First-principles data

FeSi-type ruthenium monosilicide (P213, No. 198); r2SCAN meta-GGA; hole polaron binding energy (Fröhlich model) 9 meV; large-polaron binding energy for electrons 11 meV